Calculated properties

When a N substitutional on Se in rock-salt strontium monoselenide (#225) is calculated with r2SCAN+rVV10 with HSE06 band edges, the emission linewidth at room temperature for electron capture by the 0 charge state is 0.44 eV.